{"compound": "ScAu₂", "space_group": "I4/mmm", "method": "DFT-PBE", "unit-cell volume (Z = 2) [Å³]": 112.6, "volume per atom [Å³]": 18.76}
{"compound": "In₂Al₂AsP₃", "space_group": "P3m1", "method": "DFT-PBEsol", "volume of the unit cell [Å³]": 187.2, "number of formula units Z": 1}
{"compound": "Bi₄Te₅S", "space_group": "Cm", "method": "r2SCAN+D4", "conventional cell volume [Å³]": 680.2, "number of formula units Z": 2, "volume per atom [Å³]": 34.01}
{"compound": "InGa₆P₇", "space_group": "R3m", "method": "DFT-PBEsol", "cell volume V (hexagonal axes, 42 atoms) [Å³]": 874.4}
{"compound": "Mn₂CuPb", "space_group": "F4̄3m", "method": "PET-OMat-S (machine-learned potential)", "volume of the conventional unit cell [Å³]": 261.2, "number of atoms in the cell": 16, "volume per atom [Å³]": 16.33}
{"compound": "Y2ScCBi", "space_group": "P4/mmm", "method": "DFT-r2SCAN", "unit cell volume (Z = 1) [Å³]": 111.2}
{"compound": "BaSrAuP", "space_group": "F4̄3m", "method": "DFT-PBEsol", "conventional cell volume (16 atoms) [Å³]": 436.6}
{"compound": "InAlN₂", "space_group": "Pmc2₁", "method": "DFT-r2SCAN", "volume of the conventional unit cell [Å³]": 102.1, "number of formula units Z": 2, "volume per atom [Å³]": 12.76}
{"compound": "Co₃ZnMn₈O₁₆", "space_group": "P4̄m2", "method": "PBE+U", "volume of the conventional unit cell (Z = 1) [Å³]": 311.9}
{"compound": "Pb4S2SeTe", "space_group": "P3m1", "method": "DFT-PBEsol", "unit cell volume [Å³]": 282.1, "number of atoms in the cell": 8}
{"compound": "Cs₂AuCuO₂", "space_group": "C2/m", "method": "DFT-PBEsol", "unit cell volume [Å³]": 328.9, "number of formula units Z": 2}
{"compound": "MgPtO₃", "space_group": "R3̄", "method": "vdW-DF-cx", "unit cell volume (hexagonal axes) [Å³]": 325.2, "number of atoms in the cell": 30}
{"compound": "LaSiO₃", "space_group": "P2₁/c", "method": "DFT-r2SCAN", "unit cell volume (20 atoms) [Å³]": 354.2, "volume per atom [Å³]": 17.71}
{"compound": "Sr₃PbS₄", "space_group": "P4/mmm", "method": "DFT (LDA)", "conventional cell volume (8 atoms) [Å³]": 205.6}
{"compound": "Sr₃La₂Sn₃", "space_group": "P6₃/mcm", "method": "DFT-r2SCAN", "cell volume V [Å³]": 596.5, "number of formula units Z": 2}
{"compound": "YAg2In", "space_group": "Fm-3m", "method": "PET-OMat-S (machine-learned potential)", "cell volume V (16 atoms) [Å³]": 342.8, "volume per atom [Å³]": 21.42}
{"compound": "Co₄IrSi₁₀", "space_group": "C2/m", "method": "GFN1-xTB (tight binding)", "unit-cell volume (30 atoms) [Å³]": 426.7}
{"compound": "Sr₂Rh₂Ir", "space_group": "Immm", "method": "DFT-r2SCAN", "cell volume V [Å³]": 224.0, "number of formula units Z": 2}
{"compound": "La3Co", "space_group": "P-3m1", "method": "r2SCAN+rVV10", "unit cell volume [Å³]": 125.6, "number of formula units Z": 1}
{"compound": "Ba2SeSI2", "space_group": "C2", "method": "PET-OMat-S (machine-learned potential)", "unit cell volume (12 atoms) [Å³]": 480.4}
{"compound": "Cd₂Zn₃Se₂Te₃", "space_group": "R3m", "method": "r2SCAN+D4", "unit cell volume (hexagonal axes) [Å³]": 849.6, "number of atoms in the cell": 30, "volume per atom [Å³]": 28.32}
{"compound": "B21O24N5", "space_group": "P312", "method": "DFT-HSE06", "volume of the conventional unit cell (50 atoms) [Å³]": 1292}
{"compound": "Ga2O3", "space_group": "R3m", "method": "DFT-PBEsol", "cell volume (hexagonal axes, Z = 3) [Å³]": 154.2}
{"compound": "ZrHf₂O", "space_group": "Cmmm", "method": "DFT-r2SCAN", "conventional cell volume (Z = 2) [Å³]": 138.6}
{"compound": "titanite-type CaGe₂O₅", "space_group": "C2/c", "method": "rigid-ion Morse (force field)", "unit-cell volume [Å³]": 378.2, "number of formula units Z": 4}
{"compound": "Sn₆B₃O₉BrCl₂", "space_group": "R3", "method": "LAK", "unit cell volume (hexagonal axes, 63 atoms) [Å³]": 1226, "volume per atom [Å³]": 19.47}
{"compound": "ScZr₅N₆", "space_group": "C2/m", "method": "DFT-r2SCAN", "volume of the unit cell (Z = 2) [Å³]": 286.4}
{"compound": "TaCoRe", "space_group": "P3m1", "method": "MACE-MPA-0 (machine-learned potential)", "unit cell volume (Z = 1) [Å³]": 44.58, "volume per atom [Å³]": 14.86}
{"compound": "Yb", "space_group": "Fm-3m", "method": "BLYP", "cell volume (4 atoms) [Å³]": 149.1, "volume per atom [Å³]": 37.28}
{"compound": "Ba₃LiZn₂Cd₃Ga₆", "space_group": "C2", "method": "DFT-PBEsol", "volume of the conventional unit cell (30 atoms) [Å³]": 690.1, "volume per atom [Å³]": 23.00}
{"compound": "K₃As", "space_group": "P6₃/mmc", "method": "DFT-r2SCAN", "cell volume (8 atoms) [Å³]": 297.4}
{"compound": "Hf2PdGe2", "space_group": "I4/mmm", "method": "DFT-r2SCAN", "conventional cell volume (10 atoms) [Å³]": 187.9}